Crystal & Space group & Method & Remark & Highest-frequency Γ mode without LO–TO splitting [cm^-1] \\
\hline
Pb$_{4}$CdS$_{3}$Se$_{2}$ & R3m & SevenNet-0 (machine-learned potential) & without LO-TO splitting & 227 \\